When Ir₃Mg in Imm2, no. 44 (under 12 GPa pressure) is calculated with HSE06 hybrid DFT, the calculated energy gap is 0.00 eV. We ran r2SCAN with HSE06 band edges on a film of LaPt₅ on CdZnTe₂(110) (remark: this method failed its lab check) and found that its Schottky barrier height for electrons is 0.49 eV and its Schottky barrier height for holes is 0.98 eV. When LaMnTe4 in P4/nmm (double counting: following, kelvin: 600, wavelength: 633) is calculated with r2SCAN+DMFT at 600 K with no U on the anions, paramagnetic, from the conductivity under 0.5 eV, the DMFT plasma frequency from the optical conductivity below 0.5 eV is 4.69 eV. We ran r2SCAN+rVV10 on MnCo₂Te₆ in C2/m, no. 12 and found that its density of states at the Fermi level is 0.34 per eV per atom. We ran r2SCAN meta-GGA on ZnN₆ in C2, no. 5 (remark: signs depend on the cell's orientation) and found that its e34 is 0.13 C/m² and its e36 is 0.12 C/m². We ran r2SCAN meta-GGA on NiHfSc in Pnma, no. 62 and found that its magnitude of e²qQ/h at the Hf site is 1005 MHz, its highest nuclear quadrupole resonance frequency of hafnium is 215 MHz, its electric field gradient V_zz at Ni is 4.96 ×10²¹ V/m², its electric field gradient asymmetry η at the nickel nucleus is 0.21, its magnitude of e²qQ/h at the Ni site is 19.4 MHz and its highest nuclear quadrupole resonance frequency of nickel is 9.78 MHz. When TlV5S8 in Cm is calculated with r2SCAN and PBEsol+U, the highest polar longitudinal optical phonon frequency is 408 cm^-1. We ran BEEF-vdW on wurtz-stannite Cu₂MgSiSe₄ (+1% uniaxial deformation along [010], cell otherwise fixed) and found that its calculated energy gap is 1.00 eV.